Computed values

* K3NaPd2F9 [P-3m1]: DFT-r2SCAN asymptotic Curie temperature -35 K
* CrVB4 [Immm]: DFT-r2SCAN asymptotic Curie temperature 575 K
* RuCoSrO5 [C2/c]: DFT-r2SCAN asymptotic Curie temperature -1030 K
* VSrTeO6 [P312]: DFT-r2SCAN asymptotic Curie temperature -41 K